Crystal; Symmetry; System; Theory; Result
Li2HPS4; No. 1; -; DFT-LDA; me* 1.11 m_0
CaMn2Si2; No. 139; -; r2SCAN, by a search for non-collinear orders; net magnetic moment (non-collinear calculation) 0.00 μB per formula unit
Ca2Ni3IrGe4; No. 115; -; r2SCAN meta-GGA; "Im ε_inter at ħω = 0.5 eV 54; Im ε_inter at ħω = 0.75 eV 50; Im ε_inter at ħω = 1 eV 44; Im ε_inter at ħω = 1.25 eV 33; Im ε_inter at ħω = 1.5 eV 24; Im ε_inter at ħω = 2 eV 14"
ordered Ta0.5Nb0.5Mo; No. 6; -; DFT (PBEsol); "lowest zone-center optical phonon frequency (negative if imaginary) 153.5 cm⁻¹; total EPC strength λ 0.292; electron mean free path at 300 K 13.62 nm"
Mo2OBr2; No. 12; -; r2SCAN+U+rVV10; "largest atomic magnetic moment 2.14 Bohr magnetons; net magnetization 0.00 T; energy by which FM order is favored over the best competing order -416 meV per magnetic atom"
Co3Ni7; No. 38; +2% axial strain in the [100] direction; PET-OMat-S (machine-learned potential); "total energy per atom referenced to zero strain 2.156 meV per atom; longitudinal stress in uniaxial tension (+) or compression (−) 3.274 GPa"
Zr(NH3)F4; No. 2; -; r2SCAN+rVV10 shifted to the HSE06 gap; "photon energy at which the direct absorption coefficient reaches 1 μm⁻¹ 7.19 eV; calculated absorption onset energy minus bandgap 0.38 eV; photon energy at which the direct absorption coefficient reaches 10 μm⁻¹ 8.30 eV; optical absorption coefficient for vertical transitions at a wavelength of 589 nm 0.00 per μm; theoretical maximum power conversion efficiency of a 0.5 μm thick solar cell from direct absorption 0.0 %"
NbFeP; No. 216; -; PET-OMat-S+D3(BJ) (machine-learned potential); average volume per atom 14 Å3/atom